Simulation summary

Al1 Pd1 [Pm-3m, No. 221], in the unit cell of PdCu by PBEsol -> electrical resistivity at 300 K 5.7 μΩ cm